DFT results

At the r2SCAN level, the Hf₅Si₃/silicon (001) interface, with segregated Ca shows an interfacial energy of 0.69 J/m2. At the r2SCAN level, the VPd₂/3C-SiC (110) interface shows an interfacial energy of 1.36 J/m2. At the r2SCAN level, the Au₃Cu/InGaAs₂ (001) interface shows an interfacial energy of 0.56 J/m2. At the r2SCAN level, the Pd₅B₂/diamond (110) interface shows an interfacial energy of 4.30 J/m2. According to r2SCAN, the YGa₂/aluminum nitride (0001) interface has an interfacial energy of 1.74 J/m2. At the r2SCAN level, the V₂B₃/boron phosphide (110) interface shows an interfacial energy of 2.48 J/m2. According to r2SCAN, the palladium/zinc selenide (110) interface has an interfacial energy of 0.50 J/m2. At the r2SCAN level, the PtSn₄/Ga₂AsP (110) interface shows an interfacial energy of 0.67 J/m2. According to r2SCAN, the calcium digermanide/6H-SiC (0001̄) interface has an interfacial energy of 1.47 J/m2. At the r2SCAN level, the TiRu/gallium phosphide (001) interface shows an interfacial energy of 1.04 J/m2. According to r2SCAN, the vanadium disilicide/indium phosphide (001) interface has an interfacial energy of 1.52 J/m2. According to r2SCAN, the Cr₃Ga/SiGe (001) interface has an interfacial energy of 1.17 J/m2. At the r2SCAN level, YC2 on β-Ga2O3(001) shows an interfacial energy of -2.99 J/m2. At the r2SCAN level, RuAl on AlSb(110) shows an interfacial energy of 0.71 J/m2. At the r2SCAN level, the Zr₅Si₃/gallium nitride (0001) interface shows an interfacial energy of -0.04 J/m2. At the r2SCAN level, the lanthanum dihydride/3C-SiC (110) interface shows an interfacial energy of 1.50 J/m2. At the r2SCAN level, the titanium carbide/diamond (001) interface shows an interfacial energy of 4.03 J/m2. At the r2SCAN level, the PdCoO₂/aluminum nitride (101̄0) interface shows an interfacial energy of -1.73 J/m2. According to r2SCAN, the erbium/3C-SiC (110) interface has an interfacial energy of 0.83 J/m2. According to r2SCAN, the La₄Rh₃/3C-SiC (110) interface has an interfacial energy of 1.89 J/m2. According to r2SCAN, Pd5In3 on AlGaN2(0001) has an interfacial energy of 1.77 J/m2. At the r2SCAN level, the hafnium monosilicide/silicon (001) interface, with segregated W shows an interfacial energy of 1.66 J/m2. At the r2SCAN level, the ScRh₃/3C-SiC (001) interface shows an interfacial energy of 1.25 J/m2. According to r2SCAN, the scandium monoselenide/diamond (110) interface has an interfacial energy of 3.39 J/m2.